With r²SCAN, we obtain for Nb2P3O12 [C2/c] a magnetic moment per formula unit of 1.00 μB.
Calculations on ScGd3O [Pm-3m] with PBEsol+SOC (remark: not the ground state) yield a magnetic moment per formula unit of 21.44 μB.
Calculations on RuTiCa2Ba2O8 [Amm2] with HSE06 (remark: another spin order may be lower) yield a total spin moment per formula unit of 2.00 μB.
With r²SCAN, we obtain for Ni2S3 [R-3c] a total magnetic moment of 0.00 μB per formula unit.
Calculations on RuPtNi2Ge2 [P4mm] with r²SCAN (remark: another spin order may be lower) yield a magnetic moment per formula unit of 1.18 μB.
With r²SCAN, we obtain for Fe2ZnAg2S5 [Cc] a magnetic moment of 0.00 μB per formula unit.
Calculations on AgNi5Se8 [F-43m] with r²SCAN yield a total magnetic moment per formula unit of 1.29 μB.
With PBEsol, we obtain for Fe2Ni3 [I4/mmm] a net moment m per formula unit of 7.58 μ_B.
With r2SCAN+rVV10, we obtain for CoPO3F [P63mc] a net magnetic moment of 0.00 μB/formula unit.
With r²SCAN, we obtain for ThRe2C3 [Cmmm] a magnetic moment of 0.00 μB/formula unit.
With r2SCAN+rVV10, we obtain for ScCsGeSe4 [I-4] a net moment of 0.00 μB/formula unit.
Calculations on GaBe2CuS4 [I-42m] with r²SCAN yield a magnetic moment of 0.00 μB per formula unit.
With r²SCAN, we obtain for Co4CuGa5 [P4/mmm] a total magnetic moment of 0.00 μB/formula unit.
With r²SCAN, we obtain for Al2Mg2LiB10 [P6/mmm] a total spin moment of 0.00 μB per formula unit.
With r2SCAN+rVV10, we obtain for Al2TeSe4 [I4/m] a magnetic moment of 0.00 μB per formula unit.
Calculations on CdHfN2 [P3m1] with r²SCAN yield a net moment per formula unit of 0.00 μB.